Compound & Symmetry & System & Method & Remark & Mean phonon thermal conductivity κph at 300 K calculated using r2SCAN with a Hubbard U correction [W/m-K] & r2SCAN+U BTE phonon thermal conductivity κph in the direction of poorest heat conduction at 300 K [W/m-K] & Ratio of κph along the most conductive direction to that along the least conductive (300 K, Boltzmann equation, r²SCAN+U) \\
\hline
BaCs4KNi6O12 & P-1 & temperature: 300 & Boltzmann equation in r2SCAN+U & without scattering by spins & 1.79 & 0.81 & 4.33 \\